First-principles data

## K4(O2)Cl2 (space group I4/mmm)
the Bethe-Salpeter equation for an X-ray absorption spectrum (on r²SCAN's bands) results
BSE absorption cross-section at the first O K-edge peak: 5.42 Mb

## VO(PO4) (space group C2/m)
r²SCAN+rVV10 results
enthalpy of formation: -2.45 eV/atom
experimental value: VO(PO4) (phase not stated): formation enthalpy = -1658.5 kJ/mol (298 K)